First-principles data

| Crystal | Space group | System | Method | Remark | Result |
|---|---|---|---|---|---|
| BaCoGa<sub>3</sub> | Pm-3m | - | DFT (r2SCAN) | - | heat of formation -0.33 eV/atom |
| Ta<sub>2</sub>PtAl<sub>3</sub> | R-3m | - | mBEEF | - | volume per atom 15.1 Å³ per atom |
| Ag2HgSnS2Se2 | C2 | - | PBEsol+D3 | doubtful: it includes the strain energy of another functional's geometry | heat of formation -0.25 eV/atom |
| HfZr<sub>2</sub> | Cmcm | - | DFT (r2SCAN) | - | density of electronic states at ε<sub>F</sub> 0.74 per eV per atom |
| UIr<sub>2</sub>Si<sub>2</sub> | I4/mmm | - | DFT (r2SCAN) | - | interband part of Im ε(ω) at a photon energy of 3 eV 13; interband part of Im ε(ω) at a photon energy of 5 eV 9.7 |
| Y<sub>2</sub>MnHfO<sub>6</sub> | P2<sub>1</sub>/c | - | r²SCAN+U | - | principal EFG component V<sub>zz</sub> at the Y site -9.76 ×10²¹ V/m²; EFG asymmetry (Y) 0.99; principal EFG component V<sub>zz</sub> at the Mn site 4.40 ×10²¹ V/m²; EFG asymmetry (Mn) 0.29; magnitude of e²qQ/h at the Mn site 35.1 MHz; Mn NQR frequency ν<sub>NQR</sub> (highest line) 10.4 MHz |
| Tl<sub>3</sub>FeCl<sub>5</sub> | I422 | - | r²SCAN+U+rVV10 shifted to the HSE06 gap | - | threshold energy for direct absorption of 1 per micrometer 3.64 eV; calculated absorption edge offset above E<sub>g</sub> 0.28 eV; threshold energy for direct absorption of 10 per micrometer 4.79 eV; direct optical absorption coefficient α at λ = 589 nm 0.00 per μm; ideal solar cell efficiency for a 0.5 μm thick absorber with direct absorption only 0.8 % |
| SrZnBiSb | I4/mmm | (100) face, 6.7 Å film | DFT-PBEsol | doubtful: the cell's symmetry or starting geometry may have kept it from a lower structure | surface energy σ 0.67 J/m² |
| MgV<sub>2</sub>O<sub>2</sub>F<sub>6</sub> | P1 | - | r²SCAN+U | - | shear modulus μ 27.6 GPa; elastic modulus (E) 66.4 GPa; Poisson's ratio 0.20; mass per unit volume 3.04 g/cm³; bulk modulus under hydrostatic loading 36.0 GPa; universal anisotropy index A^U 1.2 |
| NaCdAs | Pnma | vacancy on the sodium sublattice (VNa), in the growth that favours it most | r²SCAN with HSE06 band edges | - | defect formation energy at the valence band maximum (q = 0) 0.64 eV; defect formation energy at the valence band maximum (q = -1) 0.66 eV |
| Sb<sub>2</sub>O<sub>2</sub>BrCl | P4mm | - | r²SCAN+rVV10 | - | hull distance 31 meV atom⁻¹; cohesive energy E<sub>c</sub> 3.55 eV/atom; mass per unit volume 5.77 g/cm³; heat of formation with spin-orbit effects included -1.189 eV/atom |
| K2Ga2S2TeSe | Pm | - | DFT (r2SCAN) | - | hole conductivity effective mass (directional harmonic mean) 0.916 mₑ |
| LiNbO3-type ZnGeO<sub>3</sub> | - | temperature: 300, bands: hse06, carriers: electrons, doping: 19 | r²SCAN's bands fitted to HSE06's (with spin-orbit coupling) | - | SOC-included HSE06 gap of the input bands 3.71 eV |
| hexagonal delafossite CuScO<sub>2</sub> | - | - | hybrid DFT (HSE06) | - | high-frequency relative permittivity 4.65; index of refraction (n) 2.16; birefringence Δn 0.175; reflectance in the transparent region below the gap 0.134; electronic polarizability 6.67 Å³ per formula unit |
| orthorhombic InBr(010) grown on TiO<sub>2</sub>(100) [P4<sub>2</sub>/mnm] | - | - | r²SCAN+rVV10 with HSE06 band edges | - | hole barrier from the film into the substrate 3.11 eV; electron barrier from the substrate into the film 1.05 eV |
| Mn<sub>4</sub>SnTe<sub>2</sub> | I4/mmm | - | r²SCAN+rVV10 | - | mass per unit volume 5.49 g/cm³; energy relative to competing phases 79 meV atom⁻¹; cohesive energy E<sub>c</sub> 3.47 eV/atom |
| CeGdAs | I4/mmm | 155Gd Mössbauer spectrum | DFT (r2SCAN) | - | Gd Mössbauer isomer shift with respect to a source in SmPd<sub>3</sub> 0.53 mm/s; quadrupole coupling eQV_zz at the Gd site -1.45 mm/s; principal EFG component V<sub>zz</sub> at the Gd site -3.29 ×10²¹ V/m²; EFG asymmetry (Gd) 0.06 |
| CsCeZnSe2S | Cmcm | - | DFT (r2SCAN) | - | calculated electronic band gap 1.04 eV |
| CaPtZn<sub>3</sub> | Cmcm | - | DFT (r2SCAN) | - | principal EFG component V<sub>zz</sub> at the Ca site 2.29 ×10²¹ V/m²; EFG asymmetry (Ca) 0.11; magnitude of e²qQ/h at the Ca site 2.26 MHz; Ca NQR frequency ν<sub>NQR</sub> (highest line) 0.484 MHz |
| CeNBr | P4/nmm | - | r²SCAN+rVV10 | - | hull distance 0.0 meV atom⁻¹; cohesive energy E<sub>c</sub> 5.53 eV/atom; mass per unit volume 6.30 g/cm³ |
| MnPt<sub>5</sub>Zn<sub>4</sub> | P4/mmm | - | DFT (r2SCAN) | - | absolute local spin moment on Mn including SOC 4.03 Bohr magnetons |
| PaOsAl<sub>2</sub> | P2<sub>1</sub>/m | - | DFT (r2SCAN) | - | heat of formation -0.51 eV/atom |
| Zr8C4O | P-4m2 | - | DFT (r2SCAN) | - | temperature derivative of thermal pressure in the a direction at room temperature 3.2 MPa/K; temperature derivative of thermal pressure in the b direction at room temperature 3.2 MPa/K; thermal pressure slope ∂P<sub>th</sub>/∂T along c at room temperature 2.9 MPa/K |
| Li<sub>3</sub>Cu<sub>4</sub>NiO<sub>8</sub> | C2/m | - | r²SCAN+U | - | plasma frequency ω<sub>p</sub> 1.78 eV; square root of the mean-square Fermi velocity 1.96 ×10⁵ m/s; electrical resistivity times electron MFP 34.4 ×10⁻¹⁶ Ω m²; lowest Drude plasma frequency 0.20 eV; plasma frequency along the direction where it is highest 2.61 eV; figure of merit ρλ along the optimal transport axis 16.5 ×10⁻¹⁶ Ω m² |
| CoO<sub>2</sub> | C2/m | - | r²SCAN+U shifted to the HSE06 gap | - | refractive index at 4° from [001] at a wavelength of 589 nm 3.30; RI at 589 nm (along b) 3.45; refractive index at 589 nm nearly normal to the bc plane 3.64 |
| tetragonal TlInSe<sub>2</sub>(211)/cubic MgO(100) stack | - | - | r²SCAN+rVV10 | - | W<sub>sep</sub> 0.51 J/m²; shortest film–substrate distance 2.22 Å; interface dipole 1.08 eV |
| tetragonal MoSi<sub>2</sub>(001)/tetragonal Cu<sub>2</sub>CdSiTe<sub>4</sub>(001) stack | - | - | r²SCAN+rVV10 | - | shortest film–substrate distance 2.47 Å; interface dipole 0.54 eV |
| Pd<sub>3</sub>Ge | P6<sub>3</sub>/mmc | - | DFT (r2SCAN) | - | volume per atom 14.8 Å³ per atom |
| Nd2MoO4(SeO3)2 | P-1 | - | DFT (r2SCAN) | - | maximum phonon frequency 953 cm⁻¹; frequency of the highest longitudinal optical (LO) mode at the Γ point 950 cm⁻¹; average phonon frequency 356 cm⁻¹; equivalent Debye temperature for the first phonon frequency moment 683 K; largest phonon band gap 71 cm⁻¹; zero-point vibrational energy 66.2 meV atom⁻¹ |
| AgAlSnTe<sub>3</sub>S | P1 | - | DFT-PBEsol | - | volume per atom 30.0 Å³ per atom |
| CrBr<sub>3</sub> | P6<sub>3</sub>/mcm | - | Boltzmann equation in r²SCAN+U+rVV10 | - | relative contribution of phonon coherences to the lattice thermal conductivity at room temperature (BTE, r2SCAN+U) 1.13 %; r2SCAN+U BTE mode-averaged phonon linewidth normalized by frequency at room temperature 1.28 % |
| Sm2OS2 | P21/c | (10-2) surface, ending in S over Sm | DFT (r2SCAN) | - | surface energy σ 0.81 J/m² |